DFT results

stannite Cu2HgGeTe4 in I-42m
functional: HSE06 + SOC
electron effective mass along the lightest direction: 0.17 m_e
largest eigenvalue of the electron effective-mass tensor: 0.19 m_e
density of states effective mass for electrons: 0.25 m_e
conduction-band effective DOS at 300 K: 3.2e+18 cm⁻³
effective mass of a hole (m*h): 0.38 m_e
hole effective mass along the lightest direction: 0.34 m_e

VCoP in Pnma
functional: HSE06
electron effective mass along the lightest direction: 0.83 m_e
largest eigenvalue of the electron effective-mass tensor: 2.3 m_e
density of states effective mass for electrons: 2.0 m_e
conduction-band effective DOS at 300 K: 7.3e+19 cm⁻³
effective mass of a hole (m*h): 1.6 m_e
hole effective mass along the lightest direction: 0.97 m_e